Computed values

[DFT (r2SCAN)] AlBN2 (space group Pmc2_1, No. 26): unit cell volume = 152.8 Å³, number of formula units Z = 4
[hybrid DFT (HSE06)] HfRh2Cu (space group P4/mmm, No. 123): unit cell volume = 58.41 Å³, number of formula units Z = 1
[hybrid DFT (HSE06)] MgLa2 (space group I4/mmm, No. 139): unit cell volume = 205.3 Å³, number of atoms in the cell = 6, volume per atom = 34.21 Å³
[DFT (r2SCAN)] Sc2Cu5Ga3 (space group Cmc2_1, No. 36): unit cell volume = 582.8 Å³, number of formula units Z = 4
[r2SCAN+D3(BJ)] Bi2Se2ICl (space group Pmn21): unit cell volume = 369.2 Å³, number of atoms in the cell = 12
[DFT (r2SCAN)] Mg6Ir (space group Cmcm, No. 63): unit cell volume (28 atoms) = 565.3 Å³, volume per atom = 20.19 Å³
[r2SCAN+rVV10] BaThI6 (space group Cc, No. 9): unit cell volume (32 atoms) = 1540 Å³
[MACE-MPA-0 (machine-learned potential)] TaWMo (space group Fmm2, No. 42): unit cell volume (Z = 4) = 199.8 Å³
[Stillinger-Weber (force field)] Cd3HgZn2Te6 (space group Cm): unit cell volume = 767.0 Å³, number of formula units Z = 2
[DFT-PBEsol] KSbO3 (space group R-3): unit cell volume (hexagonal axes, 30 atoms) = 464.1 Å³, volume per atom = 15.47 Å³
[DFT-PBEsol] Sn5Si6 (space group C2/c, No. 15): unit cell volume = 939.2 Å³, number of formula units Z = 4, volume per atom = 21.35 Å³
[DFT (r2SCAN)] Sc2AlGa3As6 (space group P31m, No. 157): unit cell volume = 297.8 Å³, number of formula units Z = 1
[hybrid DFT (HSE06)] PbTiAs2O8 (space group C2/m): unit cell volume = 342.8 Å³, number of atoms in the cell = 24
[rev-vdW-DF2] NbWCN (space group Pmm2, No. 25): unit cell volume = 43.02 Å³, number of atoms in the cell = 4
[r2SCAN+rVV10] Bi9Te13 (space group Cm, No. 8): unit cell volume (Z = 2) = 1896 Å³
[vdW-DF3-opt1] Ta2VNi (space group P4/mmm, No. 123): unit cell volume (4 atoms) = 58.68 Å³
[r2SCAN+D3(BJ)] WVS2Se2 (space group P3m1, No. 156): unit cell volume (6 atoms) = 113.8 Å³, volume per atom = 18.97 Å³
[DFT (r2SCAN)] Rb2Zn2F7 (space group Cmmm, No. 65): unit cell volume (22 atoms) = 357.5 Å³
[DFT (r2SCAN)] Ti2P (space group P-62m, No. 189): unit cell volume (Z = 3) = 132.2 Å³
[SevenNet-l3i5 (machine-learned potential)] PbGeTeO6 (space group P-6c2, No. 188): unit cell volume = 256.6 Å³, number of formula units Z = 2
[DFT-PBEsol] NbWO5 (space group Amm2, No. 38): unit cell volume = 187.1 Å³, number of atoms in the cell = 14
[rVV10] AlBNAs (space group P-6m2, No. 187) (remark: doubtful: it relaxed to a cell whose proportions differ from the given one's by over 8%): unit cell volume (4 atoms) = 65.55 Å³
[DFT (r2SCAN)] Cs2NiW3O12 (space group R32, No. 155): unit cell volume (hexagonal axes, 54 atoms) = 778.1 Å³
[DFT (r2SCAN)] Li4NpS5 (space group I4/m, No. 87): unit cell volume = 362.6 Å³, number of formula units Z = 2, volume per atom = 18.13 Å³